Q: What does DFT-r2SCAN give for orthorhombic Cs<sub>3</sub>PSe<sub>4</sub> [Pnma]?
A: The ΔE<sub>f</sub> is -1.09 eV per atom.

Task: estimate the DFT-r2SCAN result for monazite-type BiPO4 [P21/c] (at 300 K).
Answer: frequency ω at which the normalized cumulative κ<sub>L</sub> reaches 50% 59 cm⁻¹ and frequency ω at which the normalized cumulative κ<sub>L</sub> reaches 90% 468 cm⁻¹

Q: What does r²SCAN+SOC give for mobile holes (h⁺) in orthorhombic Ga<sub>2</sub>SeS<sub>2</sub> [Imm2] (remark: The undoped crystal's own electrons and holes change the coefficient by 10 μV/K or more up to 10¹⁸ per cm³ at 900 K, and the second set's often at heavier doping and lower temperature too. Those values hang on the gap, and on giving electrons and holes the same relaxation time. r2SCAN usually makes a gap too narrow. HSE06 gives these bands a gap of 1.66 eV)?
A: The S (300 K, doping 1e+18 cm⁻³) is 551 μV K⁻¹, the S (300 K, doping 1e+19 cm⁻³) is 354 μV K⁻¹, the S (300 K, doping 1e+20 cm⁻³) is 172 μV K⁻¹ and the S (300 K, doping 1e+21 cm⁻³) is 57 μV K⁻¹.

Q: What does DFT-r2SCAN give for hexagonal Cu<sub>2</sub>Sr<sub>2</sub>AsP [P-6m2]?
A: The cell volume per atom is 21.5 Å^3/atom.